First-principles data

Formula & Symmetry & Theory & Result \\
\hline
triclinic C8H10Br2Cl4N6O2Pd & #2 & r2SCAN+rVV10 & dNN(H–Cl) 2.26 Å; dNN(Pd–Cl) 2.31 Å \\
tetragonal WMnPt2 & #123 & r²SCAN & Mn–Mn nearest-neighbor distance 2.76 Å; Pt–Pt nearest-neighbor distance 2.76 Å; W–W nearest-neighbor distance 2.76 Å \\
monoclinic Pu4PCl5 & #12 & r2SCAN+rVV10 & dNN(Pu–P) 2.74 Å; dNN(Pu–Cl) 2.77 Å \\
orthorhombic CsCuBrF2 & #63 & r2SCAN+U & dNN(Cu–F) 1.81 Å; dNN(Cu–Br) 2.83 Å; dNN(Cs–F) 2.97 Å \\